First-principles data

Formula & Symmetry & Functional & Result \\
\hline
CuF$_6$InRb & No. 149 & PBEsol & conventional cell volume 158.1 Å³; number of atoms in the cell 9 \\
In$_4$SOTe$_4$ & Imm2 & PBEsol & conventional cell volume 788.5 Å³; number of atoms in the cell 20 \\
ScNbCr$_4$ & F$\bar{4}$3m & MACE-MPA-0 (machine-learned potential) & conventional cell volume (Z = 4) 347.6 Å³ \\
HfZr$_4$ & I4/m & PBEsol & conventional cell volume 221.0 Å³; number of formula units Z 2 \\
cubic EuF$_2$ & - & rev-vdW-DF2 & conventional cell volume 196.8 Å³; number of atoms in the cell 12 \\
Sm2Pt2In & P4/mbm & PBE & conventional cell volume 234.1 Å³; number of atoms in the cell 10; volume per atom 23.41 Å³ \\
Pt$_2$PdNiGe$_4$ & Pm & PBE & conventional cell volume (8 atoms) 128.2 Å³ \\
MgLuCu2 & Amm2 & HSE06 & conventional cell volume (Z = 2) 152.7 Å³; volume per atom 19.09 Å³ \\
InAlP$_2$ & P$\bar{4}$m2 & HSE06 & conventional cell volume 91.64 Å³; number of formula units Z 1 \\
Ta3Nb & Fm-3m & PBEsol & conventional cell volume (16 atoms) 282.3 Å³ \\
Sr$_2$Au$_2$Zn$_3$Si$_3$ & C2 & LDA & conventional cell volume (20 atoms) 379.0 Å³ \\
Ba3O2Te & P-3m1 & HSE06 & conventional cell volume (6 atoms) 162.4 Å³; volume per atom 27.06 Å³ \\